{"compound": "orthorhombic BaPbZr₂O₆", "space_group": "Pmm2", "method": "DFT-PBE", "cell volume [Å³]": 151.1, "number of atoms in the cell": 10, "volume per atom [Å³]": 15.11}
{"compound": "cubic SnPb", "space_group": "Fm3̄m", "method": "PET-OMat-S (machine-learned potential)", "cell volume [Å³]": 253.5, "number of atoms in the cell": 8}
{"compound": "monoclinic BeCuSeTe", "space_group": "Cc", "method": "DFT (r2SCAN)", "cell volume [Å³]": 338.4, "number of atoms in the cell": 16}
{"compound": "tetragonal Ta₂CN", "space_group": "P4/mmm", "method": "DFT (r2SCAN)", "cell volume [Å³]": 43.40, "number of formula units Z": 1}
{"compound": "monoclinic Ca₅SnS₆", "space_group": "C2/m", "method": "DFT (r2SCAN)", "cell volume (Z = 2) [Å³]": 564.2}
{"compound": "Ge4STe3", "space_group": "Pm", "method": "rVV10", "cell volume [Å³]": 223.6, "number of formula units Z": 1}
{"compound": "NaCuCd4In2S8", "space_group": "Amm2", "method": "SevenNet-l3i5 (machine-learned potential)", "cell volume [Å³]": 807.9, "number of formula units Z": 2}
{"compound": "tetragonal K₂La₂Si₃O₁₀", "space_group": "I4/mmm", "method": "DFT (r2SCAN)", "cell volume (34 atoms) [Å³]": 392.1}
{"compound": "cubic SrB₆", "space_group": "Pm3̄m", "method": "DFT (r2SCAN)", "cell volume [Å³]": 73.59, "number of atoms in the cell": 7}
{"compound": "zinc-blende MnSe", "space_group": "F4̄3m", "method": "hybrid DFT (HSE06)", "cell volume [Å³]": 206.4, "number of atoms in the cell": 8}
{"compound": "orthorhombic Ta₂Cu", "space_group": "Fmmm", "method": "DFT-PBEsol", "cell volume (12 atoms) [Å³]": 188.3}
{"compound": "orthorhombic Co₆Fe₃AlIn₂", "space_group": "Immm", "method": "MACE-MPA-0 (machine-learned potential)", "cell volume [Å³]": 306.6, "number of formula units Z": 2}